Calculated properties

| Formula | Symmetry | System | Theory | Occupied surface-state level above the bulk VBM [eV] | Energy separation of unfilled surface states below the conduction-band bottom [eV] | Isotropic surface stress f (tensile positive) [N/m] |
|---|---|---|---|---|---|---|
| calcium magnesium boride CaMgB14 | Imma, No. 74 | (010)-oriented surface, terminated by a half-occupied layer of CaMg, with B beneath | r²SCAN | 0.69 | 0.26 | 0.8 |
| meyerhofferite (CaB3O3(OH)5·H2O) | - | (010)-oriented surface, H-terminated, with O2H beneath | r²SCAN+rVV10 | 0.17 | 0.11 | 0.0 |